## Mo<sub>7</sub>P<sub>6</sub>O<sub>24</sub> in No. 2
r2SCAN+U results
total magnetic moment: 0.00 μB/formula unit

## Y<sub>2</sub>La<sub>4</sub>O<sub>9</sub> in No. 12
r2SCANh results
total magnetic moment: 0.00 μB/formula unit

## ThSrSb in No. 129
r2SCAN+rVV10 results
total magnetic moment: 0.00 μB/formula unit

## Cu<sub>3</sub>Sr<sub>2</sub>O<sub>4</sub>Cl<sub>2</sub> in No. 139
PBE results
total magnetic moment: 0.00 μB/formula unit

## Mn2SbI in P4mm
r2SCAN+rVV10 results
total magnetic moment: 0.00 μB/formula unit

## TaZrN<sub>2</sub> in No. 123
r2SCAN results
total magnetic moment: 0.00 μB/formula unit

## GaNiV in No. 99
r2SCAN results
total magnetic moment: 0.00 μB/formula unit

## AgMn6VO12 in R-3
r2SCAN results
remark: another spin order may be lower
total magnetic moment: 24.0 μB/formula unit